CuV4O11 (Cm, no. 8) | HSE06 | electronic permittivity 5.34 | refractive index 2.31 | birefringence 0.297 | reflectance below the gap 0.157 | electronic polarisability 25.9 Å³ per formula unit
C18H32CdN6O8 (C2, no. 5), F replacing O, Wyckoff site 4c, atomic coordinates 0.07, 0.29, 0.31 | r2SCAN+rVV10 with HSE06 band edges | unpaired electrons (charge +1) 0.00 | unpaired electrons (charge 0) 1 | unpaired electrons (charge -1) 0.00
Hf6Zn5Ga (Immm) | r2SCAN | permittivity at 633 nm (ε1) 3.6 | permittivity at 633 nm (ε2) 29
rock-salt magnesium telluride | PBEsol | highest zone-centre vibration of the computed cell 179.4 cm⁻¹
Ge(SO3)2 (P21/c, no. 14) | r2SCAN | mean electron effective mass 0.65 m_e
amorphous Hf24.7Al12.2O54.3N8.8 | r2SCAN+rVV10 (remark: a learned potential made the glass) | mean Born charge (Al) 2.96 e | mean Born charge (Hf) 4.79 e | mean Born charge (N) -2.89 e | mean Born charge (O) -2.36 e
half-Heusler ZrRuSb | r2SCAN | reflectance (450 nm) 50 % | reflectance (550 nm) 36 % | reflectance (633 nm) 28 % | reflectance (650 nm) 31 %
ZrGeTe4 (Cmc21), Br on Te's site, site 4a at 0 0.22 0.42 | DD-RSH-CAM (remark: further charges may be stable) | transition level above valence band (+1/0) 0.66 eV | transition level below conduction band (+1/0) 0.02 eV
Nb2NiP (P21/m, no. 11) | r2SCAN (remark: metallic, and in good metals electrons carry most of the heat) | bulk over shear modulus 1.91 | longitudinal sound speed 6.96 km/s | transverse sound speed 3.87 km/s | mean sound speed 4.31 km/s | Debye temperature 526 K | minimum lattice thermal conductivity 1.4 W/(m K)
La4BiSbS2 (P2/m, no. 10) | r2SCAN+rVV10 | colour CIELAB (L*) 62 | colour CIELAB (a*) -6 | colour CIELAB (b*) -4 | colour CIELAB (C*) 7
Ta6O13(TeO3)2 (P63/m, no. 176), W replacing Ta | r2SCAN+rVV10 with HSE06 band edges | unpaired electrons (charge +1) 0.00 | unpaired electrons (charge 0) 1 | unpaired electrons (charge -1) 2
Nb(110) bonded to rutile-structured MgF2(100) | r2SCAN+rVV10 (remark: this method failed a lab check: a work of adhesion's change between two substrates) | work of separation 0.670 J/m² | work of adhesion (at most twice the metal's surface energy) 0.667 J/m² | contact angle 137 degrees